crystal	space group	functional	result
Ce6B2C3Br3	P2/m, #10	r²SCAN	ε2 at 3 eV excluding the intraband (Drude) term 6.5; ε2 at 5 eV excluding the intraband (Drude) term 5.3
LaIrAuSn2	P21/m	r²SCAN	ε2 at 0.5 eV excluding the intraband (Drude) term 42; ε2 at 0.75 eV excluding the intraband (Drude) term 33; ε2 at 1 eV excluding the intraband (Drude) term 26; ε2 at 1.25 eV excluding the intraband (Drude) term 26; ε2 at 1.5 eV excluding the intraband (Drude) term 19; ε2 at 2 eV excluding the intraband (Drude) term 13
ScIrZn2	Pmmn, #59	r²SCAN	ε2 at 3 eV excluding the intraband (Drude) term 18; ε2 at 5 eV excluding the intraband (Drude) term 8.8
Sc2Zr3Zn3	Immm	r²SCAN	ε2 at 3 eV excluding the intraband (Drude) term 15; ε2 at 5 eV excluding the intraband (Drude) term 6.2